DFT results

Crystal	Symmetry	System	Method	Result
CePd2GeSi	I4mm, No. 107	-	r²SCAN	germanium 4s occupation number per atom 1.3; occupied Ge 4s band centre relative to E_F -9.06 eV; germanium 4p occupation number per atom 2.9; occupied Ge 4p band centre relative to E_F -3.13 eV; silicon 3p occupation number per atom 2.8; occupied Si 3p band centre relative to E_F -3.38 eV
Rb4P2S6·6H2O	P2_1/c, No. 14	-	HSE	calculated E_g^dir 4.58 eV; calculated band-gap energy (incl. SOC) 4.55 eV
CaMgAg2	R-3m	-	r²SCAN	mean Bader effective charge Q_B of Ca 1.38 e; mean Bader effective charge Q_B of Mg 1.38 e; mean Bader effective charge Q_B of Ag -1.38 e
MgZrN2	I4_1/amd, No. 141	conduction-band electrons	HSE06 + spin-orbit coupling	(S²σ/τ)_max at room temperature 3.4 ×10¹⁰ W/(m K² s); (S²σ/τ)_max at T = 600 K 9.4 ×10¹⁰ W/(m K² s); (S²σ/τ)_max at T = 900 K 17 ×10¹⁰ W/(m K² s)